Simulation summary

Sr3Pd2As4 in #12 by r²SCAN -> 44 component of the elastic stiffness tensor in Voigt notation 30.2 GPa, 55 component of the elastic stiffness tensor in Voigt notation 44.5 GPa, 66 component of the elastic stiffness tensor in Voigt notation 29.0 GPa, 15 component of the elastic stiffness tensor in Voigt notation -10.1 GPa, 25 component of the elastic stiffness tensor in Voigt notation -19.5 GPa, 35 component of the elastic stiffness tensor in Voigt notation -16.1 GPa
GdCuMnGe2 in I-4m2 by SevenNet-l3i5 (machine-learned potential) -> V/N 17.5 A^3/atom
Sc3Pd2In3 in #189 by r²SCAN -> imaginary part of the dielectric constant due to interband transitions at 3 eV 12, imaginary part of the dielectric constant due to interband transitions at 5 eV 8.7
In3CrF6 in #148 by HSE06 -> maximum absolute local magnetic moment on Cr (atomic-sphere integration) 2.46 μ_B